r2SCAN meta-GGA predicts that the Sc-Zr-Ir compound ScZr₂Ir₃ (P3̄m1, #164) has a states at the Fermi level of 0.83 per eV per atom.

HSE06 hybrid DFT predicts that ordered Ca₂NCl₀.₅I₀.₅(112̄0) surface (R3̄m, #166) (3.7 Å slab) has a computed band gap of 1.94 eV.

r2SCAN+rVV10 shifted to the HSE06 gap predicts that copper nitride (CuN₃) (I4₁/amd, #141) has a refractive index at long wavelengths of 2.57, an electronic permittivity of 6.60, a refractive index at 589 nm of 2.95, a birefringence at long wavelengths of 1.078, a birefringence at 589 nm of 1.236 and an onset of direct absorption at 1 per μm of 2.08 eV.

r2SCAN meta-GGA gives barytocalcite Ba₀.₅Ca₀.₅CO₃ a quadrupole coupling size (Ca) of 0.986 MHz and a highest NQR line (Ca) of 0.209 MHz.

r2SCAN+rVV10 gives C4H8Cl2O (C2/c) a mean Bader charge (C) of 0.27 e, a mean Bader charge (H) of 0.08 e, a mean Bader charge (O) of -1.22 e and a mean Bader charge (Cl) of -0.26 e.

HSE06 hybrid DFT gives mercury telluride (HgTe₆) (C2, #5) a computed least direct gap of 1.24 eV.

r2SCAN with HSE06 band edges predicts that TaIr in contact with ZnO (0001) (remark: this method failed its lab check) has an electron barrier of 0.27 eV and a hole barrier of 2.23 eV.

r2SCAN+rVV10 predicts that barium palladium gold antimonide (Ba₂PdAu₃Sb₄) (P4̄m2, #115) has a wavelength (dip in reflectance) of 580 nm and a reflectance (dip in reflectance) of 42 %.

r2SCAN+U gives Ni₃(PO₄)₂ (Cmce, #64) a bulk modulus of 169 GPa.

r2SCAN meta-GGA gives the Sc-Hf-Zn compound Sc₃Hf₂Zn₃ (Immm, #71) a volume of 19.5 Å³ per atom.

HSE06 hybrid DFT predicts that CrVO₂Cl₂ (Pmm2, #25) has a sizes of the largest moments within atomic spheres (Cr) of 2.46 μB and a sizes of the largest moments within atomic spheres (V) of 1.53 μB.

r2SCAN meta-GGA predicts that yttrium lithium oxide (YLiO₂) (P6₃/mmc, #194) has a hole mass (harmonic mean over directions) of 1.393 m_e.

r2SCAN meta-GGA gives amorphous Fe67B19Nb7Ti7 (remark: a learned potential made the glass) a harmonic heat capacity (100 K) of 0.228 J/(g K), a harmonic heat capacity (150 K) of 0.323 J/(g K), a harmonic heat capacity (200 K) of 0.379 J/(g K), a harmonic heat capacity (250 K) of 0.415 J/(g K), a harmonic heat capacity (300 K) of 0.438 J/(g K) and a harmonic heat capacity (400 K) of 0.464 J/(g K).

r2SCAN meta-GGA gives CaSiAs₂ (I4̄2d, #122) (remark: signs depend on the cell's orientation) a second-harmonic coefficient (d14) of 32.6 pm/V.

PET-OMat-S+D3(BJ) (machine-learned potential) predicts that CuTlI4 (I-4) (remark: without LO-TO splitting) has a top optical phonon of 147 cm⁻¹.

r2SCAN meta-GGA predicts that Ca2Pt7InP3 (I-4m2) has a mean Bader basin volume (Ca) of 12.2 Å³, a mean Bader basin volume (Pt) of 20.1 Å³, a mean Bader basin volume (In) of 13.5 Å³ and a mean Bader basin volume (P) of 14.8 Å³.

r2SCAN meta-GGA predicts that PdAu6Al2 (C2/m) has a nearest neighbours (Au–Al) of 2.68 Å and a nearest neighbours (Pd–Al) of 2.70 Å.

r2SCAN+rVV10 gives La₈Bi₄AsTe₃ (R3̄m, #166) a states at the Fermi level per eV per atom of its element (Te 5s) of 0.004 and a states at the Fermi level per eV per atom of its element (Te 5p) of 0.059.

r2SCAN meta-GGA gives Be3P2 (P63/mmc) a net moment of 0.00 μB per atom.

HSE06 hybrid DFT gives Al₇Sn₂GeSiSb₇ (P3m1, #156) (temperature: 300) a lattice thermal conductivity in its best direction at 300 K by the Boltzmann equation in HSE06 of 44.06 W/(m K), a mean lattice thermal conductivity with one isotope of each element at 300 K by the Boltzmann equation in HSE06 of 42.18 W/(m K), a share of the heat-carrying phonons' scattering that is by four-phonon collisions at 300 K by the Boltzmann equation in HSE06 of 14.5 %, a free path beyond which half of the heat is carried at 300 K by the Boltzmann equation in HSE06 of 585.9 nm, a lattice thermal conductivity along a at 300 K by the Boltzmann equation in HSE06 of 44.06 W/(m K) and a lattice thermal conductivity along b at 300 K by the Boltzmann equation in HSE06 of 44.06 W/(m K).

r2SCAN+rVV10 predicts that C₂H₂₀CuLi₂N₆O₂₂P₆(101̄) surface (P1̄, #2) (terminated by O (out of HNO₂), with O (out of HP₂O₃), H (out of HO), H, O (out of HO), H, HP₂O₂ (out of HP₂O₃), HNO (out of HNO₂) and O beneath) has an outer atoms move out from slab middle (O) of -0.06 Å.

r2SCAN meta-GGA gives the (102) facet of calcium osmium nitride (Ca₄OsN₄) (P1̄, #2) a work function of 2.45 eV.

In the lab, SrSiO3 (monoclinic) at ambient pressure shows a refractive index of 1.599 (at 589 nm, smaller of two listed indices). DFT (PBEsol) gives cubic perovskite SrSiO₃ (at a pressure of 15 GPa) a lowest optical phonon at the zone centre (negative if imaginary) of 273.4 cm⁻¹, a mean electronic relative permittivity of 3.923, a long-wavelength refractive index (mean over directions) of 1.981 and a birefringence (extraordinary less ordinary index) of 0.000.

r2SCAN meta-GGA predicts that the Ba-Pd-Pt compound Ba₃Pd₈Pt (R3̄m, #166) has a colour CIELAB (L*) of 77, a colour CIELAB (a*) of -1, a colour CIELAB (b*) of 1 and a colour CIELAB (C*) of 1.

RPA@r2SCAN gives Nb2Mn (I4/mmm) an energy of formation of -0.07 eV per atom.

r2SCAN meta-GGA predicts that the Pd-Au-Al compound Pd₉AuAl₂ (P4/mmm, #123) has a nearest neighbours (Pd–Al) of 2.69 Å, a nearest neighbours (Pd–Pd) of 2.71 Å and a nearest neighbours (Pd–Au) of 2.79 Å.

r2SCAN meta-GGA predicts that Ti2Nb3Si4 (P21/c) has an electrons per atom (filled shells, Ti 3d) of 2.9, a band centre from the Fermi level (filled shells, Ti 3d) of -2.09 eV, an electrons per atom (filled shells, Nb 4d) of 4.5, a band centre from the Fermi level (filled shells, Nb 4d) of -2.93 eV, an electrons per atom (filled shells, Si 3p) of 2.9 and a band centre from the Fermi level (filled shells, Si 3p) of -3.83 eV.

r2SCAN+rVV10 predicts that Ra2HfSe2S2 (I4/mmm) has an energy of formation of -2.17 eV per atom.

PET-OMAD-S (machine-learned potential) gives ordered CsBa₀.₂₅Sr₀.₇₅Bi (I4̄2m, #121) a bulk modulus of 13 GPa.

r2SCAN meta-GGA predicts that the La-Y-Ag compound LaY₂Ag₆ (P6/mmm, #191) has a states at the Fermi level per eV per atom of its element (La 5d) of 1.53, a states at the Fermi level per eV per atom of its element (La 4f) of 0.18, a states at the Fermi level per eV per atom of its element (Y 4d) of 1.27 and a states at the Fermi level per eV per atom of its element (Ag 4d) of 0.046.

r2SCAN+rVV10 gives C₅H₂N₂O₆U (C2/c, #15) an energy of formation of -1.20 eV per atom.

r2SCAN meta-GGA gives YBO₂Se (Cmc2₁, #36) a mean on site force constant (Y) of 150 N/m, a mean on site force constant (B) of 686 N/m, a mean on site force constant (O) of 426 N/m and a mean on site force constant (Se) of 93 N/m.